Calculated properties

At the HSE level, Se substituting for Zr in ZrO2 glass (site-averaged) (remark: this method failed its lab check; a learned potential made the glass) shows an Anderson effective correlation energy U for the +1 charge state of -1.04 eV and an Anderson effective correlation energy U for the 0 charge state of 2.96 eV.
At the HSE level, the O self-interstitial in HfO2 glass (site-averaged) (remark: this method failed its lab check; a learned potential made the glass) shows an Anderson effective correlation energy U for the 0 charge state of 1.19 eV and an Anderson effective correlation energy U for the -1 charge state of -0.69 eV.
At the HSE level, interstitial Au in amorphous SiO2 (mean over sites) (remark: this method failed its lab check; a learned potential made the glass; HSE06 spreads holes too much in silica) shows an Anderson effective correlation energy U for the +1 charge state of 3.84 eV and an Anderson effective correlation energy U for the 0 charge state of 1.29 eV.
According to HSE, In substituting for Hf in La2Hf2O7 glass (site-averaged) (remark: this method failed its lab check; a learned potential made the glass) has an Anderson effective correlation energy U for the -2 charge state of -1.31 eV.